With r²SCAN+rVV10 with HSE06 band edges, we obtain for the As (011̄2)/monolayer GaSe contact (remark: this method failed a lab check: a barrier's change between two contacts, against spectra) a Schottky barrier height for electrons of 1.064 eV and a Schottky barrier height for holes of 1.924 eV.

With r²SCAN+rVV10 with HSE06 band edges, we obtain for Pm-3m ZrRu(110) on P-3m1 ZrS2(0001) (remark: this method failed a lab check: a barrier's change between two metals on one substrate) a Schottky barrier height for electrons of 0.21 eV and a Schottky barrier height for holes of 1.46 eV.

Calculations on the HfGeO₄ (001)–Pb (111) interface with r²SCAN+rVV10 with HSE06 band edges yield a Schottky barrier height for electrons of 1.33 eV.

Calculations on the NbNi₃/BP (001) interface with r²SCAN with HSE06 band edges (remark: this method failed its lab check) yield a Schottky barrier height for electrons of 1.19 eV and a Schottky barrier height for holes of 0.76 eV.

Calculations on CsCl-type SmRh (100) on cubic ScN (100) with r²SCAN+rVV10 with HSE06 band edges (remark: this method failed a lab check: a barrier's change between two metals on one substrate; 4f levels left out) yield a Schottky barrier height for electrons of 0.13 eV and a Schottky barrier height for holes of 0.79 eV.

With r²SCAN+rVV10 with HSE06 band edges, we obtain for fcc Au (111) on anti-Ruddlesden–Popper Ca₄Bi₂O (001), lattice match 2 (remark: this method failed a lab check: a barrier's change between two metals on one substrate) a Schottky barrier height for electrons of 0.757 eV and a Schottky barrier height for holes of 0.166 eV.

Calculations on cubic TiN (100) on orthorhombic SrCO₃ (001) with r²SCAN+rVV10 with HSE06 band edges (remark: this method failed a lab check: a barrier's change between two metals on one substrate) yield a Schottky barrier height for electrons of 1.04 eV and a Schottky barrier height for holes of 5.36 eV.

With r²SCAN+rVV10 with HSE06 band edges, we obtain for bcc Mo (110) on cubic CdSe (110) (remark: this method failed a lab check: a barrier's change between two metals on one substrate) a Schottky barrier height for electrons of -0.37 eV and a Schottky barrier height for holes of 1.76 eV.

With r²SCAN+rVV10 with HSE06 band edges, we obtain for cubic ErSb (100) on SiO₂ (001) [I4̄2d] (remark: this method failed a lab check: a barrier's change between two metals on one substrate; 4f levels left out) a Schottky barrier height for electrons of 3.00 eV and a Schottky barrier height for holes of 4.83 eV.

With r²SCAN+rVV10 with HSE06 band edges, we obtain for Fm-3m VH2(111) on P21/c ZnAs2(010) (remark: this method failed a lab check: a barrier's change between two metals on one substrate) a Schottky barrier height for electrons of -0.0111 eV and a Schottky barrier height for holes of 0.891 eV.

With r²SCAN+rVV10 with HSE06 band edges, we obtain for monolayer WSi2N4 on Au(110) (remark: this method failed a lab check: a barrier's change between two contacts, against spectra) a Schottky barrier height for electrons of 1.304 eV and a Schottky barrier height for holes of 1.39 eV.

With r²SCAN+rVV10 with HSE06 band edges, we obtain for orthorhombic Cr₃C₂ (100) on orthorhombic SrHfO₃ (010) (remark: this method failed a lab check: a barrier's change between two metals on one substrate) a Schottky barrier height for electrons of 2.01 eV and a Schottky barrier height for holes of 3.73 eV.